- Al1 Ru2 W1 [P4/mmm, #123]: r2SCAN meta-GGA lightness (L*) 78, CIE 1976 a* coordinate 3, CIELAB b* 1, CIELAB chroma 3